Crystal	Symmetry	Theory	Result
Nb<sub>4</sub>Li<sub>3</sub>KO<sub>8</sub>	P-3m1	r2SCAN	unit cell volume 164.5 Å³; number of formula units Z 1
IrMoO5	Amm2	r2SCAN	unit-cell volume (Z = 2) 182.8 Å³
LiNi2Ir	Cmmm	r2SCAN	conventional cell volume 93.60 Å³; number of formula units Z 2
rock-salt VN	Fm-3m	PBEsol	unit cell volume (Z = 4) 67.60 Å³; volume per atom 8.450 Å³
ErNiGa4	Cmcm	r2SCAN	unit cell volume (24 atoms) 396.2 Å³; volume per atom 16.51 Å³
Bi<sub>3</sub>Cd<sub>4</sub>Cs	P4/mmm	PBEsol	cell volume 260.1 Å³; number of atoms in the cell 8
BAlN<sub>2</sub>	P3m1	SevenNet-0 (machine-learned potential)	conventional cell volume (8 atoms) 66.26 Å³
BiNaK<sub>2</sub>	P6<sub>3</sub>/mmc	PET-MAD-S 1.6 (machine-learned potential)	volume of the unit cell (8 atoms) 318.5 Å³
C20H16F8I4O4	P-1	r2SCAN+rVV10	cell volume 646.4 Å³; number of atoms in the cell 52; volume per atom 12.43 Å³
Sc2Pd3Au4	C2/m	PET-OMAD-S (machine-learned potential)	cell volume 295.0 Å³; number of atoms in the cell 18
Sn<sub>2</sub>Se<sub>3</sub>	R-3m	r2SCAN+rVV10	volume of the conventional unit cell (hexagonal axes) 391.4 Å³; number of atoms in the cell 15
NbInS<sub>4</sub>	I-4	PBEsol	unit-cell volume 313.2 Å³; number of formula units Z 2